Q: What does r2SCAN give for MgH2 (space group Pbca)?
A: The elastic constant (C11) is 110 GPa, the elastic constant (C12) is 12.3 GPa, the elastic constant (C13) is 20.4 GPa, the elastic constant (C22) is 113 GPa, the elastic constant (C23) is 37.5 GPa and the elastic constant (C33) is 132 GPa.

Task: estimate the r2SCAN result for MnTa₃S₈ (space group P6₃mc, no. 186).
Answer: states at Fermi level with spin-orbit coupling 0.29 per eV per atom and cohesive energy with spin-orbit coupling 5.17 eV/atom

Q: What does r²SCAN+rVV10 give for InSbTe₃ (space group R3m, no. 160)?
A: The mean phonon frequency (In) is 95 cm-1, the mean phonon frequency (Sb) is 92 cm-1 and the mean phonon frequency (Te) is 91 cm-1.

Q: What does SOGGA give for IrPdSi (space group F-43m, no. 216)?
A: The lowest optical phonon at the zone centre (negative if imaginary) is 214.0 cm⁻¹.